With DFT (r2SCAN), we obtain for BaPtAg (P-6m2) (remark: metallic, and in good metals electrons carry most of the heat) a K/μ of 3.14, a longitudinal acoustic velocity of 3.01 km/s, a vt of 1.42 km/s, a Debye sound velocity vD of 1.60 km/s, a TD of 158 K and a lower limit of lattice thermal conductivity of 0.36 W/m·K.
Calculations on Na3Ce2ScS6 (C2/m) with r2SCAN shifted to the HSE06 gap yield a direct absorption edge (α = 1 μm⁻¹) of 2.83 eV, a computed E_onset − Eg of 0.08 eV, a direct absorption edge (α = 10 μm⁻¹) of 5.35 eV, a coefficient of direct absorption for 589 nm light of 0.00 per μm and a photovoltaic efficiency limit of a 0.5 μm film from direct optical transitions of 5.9 %.
With r2SCAN and HSE06, we obtain for Cs2Cu3ZrF12 (R-3m) a static dielectric constant of 11.3.
Calculations on AgCoAsO4 (I-4) with r2SCAN+U yield a dNN(As–O) of 1.69 Å, a dNN(Co–O) of 1.97 Å and a dNN(Ag–O) of 2.38 Å.
With r2SCAN+rVV10, we obtain for a-Si0.6C0.13H0.27 (1.908 g/cm3) (remark: a learned potential made the glass; the alloy has partly unmixed; this method failed its lab check; its conductivities tend to be low) an Allen-Feldman thermal conductivity at 600 K of 0.557 W/m·K.
With DFT (r2SCAN), we obtain for Sc2AgAu2Zn3 (P-4m2) an ε2^inter(0.5 eV) of 78, an ε2^inter(0.75 eV) of 42, an ε2^inter(1 eV) of 32, an ε2^inter(1.25 eV) of 30, an ε2^inter(1.5 eV) of 20 and an ε2^inter(2 eV) of 8.6.
With DFT (r2SCAN), we obtain for TiNbMnRh (P4mm) a mean atomic volume of 15.3 Å³/atom.
Calculations on Ba7Ir(BO3)6 (R-3) with hybrid DFT (HSE06) yield a computed minimum direct energy gap of 1.87 eV.
Calculations on YCu2O4 (C2/c) with Boltzmann equation in the hybrid HSE06 yield a relative coherence contribution to the lattice thermal conductivity at 300 K (BTE, HSE06) of 2.26 % and an average phonon broadening relative to mode frequency at 300 K from the BTE with the HSE06 hybrid functional of 1.02 %.
Calculations on GdZnGe (P63/mmc) with DFT (r2SCAN) yield a N(EF) of 0.18 per eV per atom.
Calculations on the InTe(110)/Cu(110) interface, fit 2 with r2SCAN+rVV10 yield a work of separation W_sep of 1.77 J/m², a shortest interatomic distance across the interface of 2.60 Å and a work function of InTe minus that of Cu of -0.127 eV.
Calculations on CuV2S4 (Fd-3m) with DFT (r2SCAN) yield an optical reflectivity R at 450 nm of 38 %, an optical reflectivity R at 550 nm of 33 %, an optical reflectivity R at 633 nm of 31 % and an optical reflectivity R at 650 nm of 30 %.
With r2SCAN+SOC, we obtain for BaCa (P63/mmc) a formation enthalpy of 0.06 eV atom⁻¹.
Calculations on the WC(10-10)/GaGeTe(0001) interface with r2SCAN+rVV10 (remark: this method failed a lab check: work of separation) yield a work of separation W_sep of 0.352 J/m².
Experimentally, SnSe (orthorhombic, Pnma) has a hole mass of 0.15 m_e (density-of-states). Calculations on tin(II) selenide (I4/m) with r2SCAN+rVV10 yield an electron DOS mass mde of 1.9 m_0, an effective DOS Nc (T = 300 K) of 6.4e+19 cm^-3, an energy distance from the lowest conduction band to the next of 0.52 eV, a hole eff. mass of 0.53 m_0, a hole DOS effective mass of 0.81 m_0 and an effective valence band density of states (300 K) of 1.8e+19 cm^-3.
Calculations on Ni3BrCl7 (Cm) with hybrid DFT (HSE06) yield a size of the largest magnetic moment inside any nickel atomic sphere of 1.65 μB, a size of the largest magnetic moment inside any chlorine atomic sphere of 0.16 μB and a size of the largest magnetic moment inside any bromine atomic sphere of 0.15 μB.